tetragonal magnesium zinc sulfide (MgZn₄S₅) [I-4] / r2SCAN / cell volume V 403.4 Å³ / number of formula units Z 2 / volume per atom 20.17 Å³
Li4SrP2 [R-3m] / r2SCAN / cell volume V (hexagonal axes, 21 atoms) 373.8 Å³ / volume per atom 17.80 Å³
tetragonal HfPt₆Al intermetallic [P4/mmm] / TM / cell volume V (8 atoms) 121.4 Å³
Cu2MnZrSe4 [Fmm2] / PBEsol / cell volume V 725.1 Å³ / number of atoms in the cell 32 / volume per atom 22.66 Å³
trigonal TiRe₂S₄Se₂ [P3m1] / rev-vdW-DF2 / cell volume V (Z = 1) 179.4 Å³
rhombohedral Sr₂BN₂Br [R-3m] / PBE / cell volume V (hexagonal axes) 398.9 Å³ / number of formula units Z 3
monoclinic neptunium copper telluride (NpCuTe₂) [P2₁/c] / PET-OMat-S (machine-learned potential) (remark: doubtful: it relaxed to a cell whose proportions differ from the given one's by over 8%) / cell volume V 422.6 Å³ / number of atoms in the cell 16
tetragonal titanium tungsten nitride (Ti₄WN₅) [I4/m] / r2SCAN / cell volume V 191.6 Å³ / number of atoms in the cell 20 / volume per atom 9.580 Å³
MgHg2ZnTe3S [Cm] / PBEsol / cell volume V 476.5 Å³ / number of formula units Z 2
Hf2ZrC3 [P-3m1] / r2SCAN / cell volume V 76.14 Å³ / number of formula units Z 1 / volume per atom 12.69 Å³
Ca3Cr3(PO4)4 [P-1] / r2SCAN+U / cell volume V (52 atoms) 664.6 Å³
trigonal calcium yttrium sulfide (Ca₂YS₃) [P-3m1] / mBEEF / cell volume V (6 atoms) 136.5 Å³ / volume per atom 22.74 Å³
cubic MgZnAl intermetallic [F-43m] / HSE06 / cell volume V 236.2 Å³ / number of atoms in the cell 12
Ni3N [P-6m2] / PET-OMat-S (machine-learned potential) / cell volume V 38.82 Å³ / number of atoms in the cell 4 / volume per atom 9.706 Å³
monoclinic NbVTi₄Si₂C₈ [Pm] / PBEsol / cell volume V (16 atoms) 192.9 Å³
orthorhombic FeGeOS [P2₁2₁2₁] / PBEsol / cell volume V 231.0 Å³ / number of atoms in the cell 16 / volume per atom 14.44 Å³
hexagonal uranium ruthenium silicide (URu₃Si₂) [P6/mmm] / r2SCAN / cell volume V (Z = 1) 95.70 Å³ / volume per atom 15.95 Å³
rhombohedral AgSbTe₂ [R3m] / PET-OMat-S (machine-learned potential) / cell volume V (hexagonal axes, 12 atoms) 445.1 Å³ / volume per atom 37.09 Å³
tetragonal yttrium titanium silicide (YTiSi) [P4/nmm] / RPBE / cell volume V (Z = 2) 126.4 Å³
NaCl-type SrSe / PET-MAD-S 1.6+D3(BJ) (machine-learned potential) / cell volume V 242.1 Å³ / number of formula units Z 4
monoclinic K₂CdSbH [P2₁/m] / r2SCAN / cell volume V 289.9 Å³ / number of formula units Z 2
NaBiSe2 [Imma] / PET-OMat-S (machine-learned potential) / cell volume V (Z = 8) 863.0 Å³
ZnHfN2 [R-3m] / HSE06 / cell volume V (hexagonal axes, 12 atoms) 132.8 Å³ / volume per atom 11.06 Å³
MgCl2 [P42/mnm] / SCAN / cell volume V 129.2 Å³ / number of formula units Z 2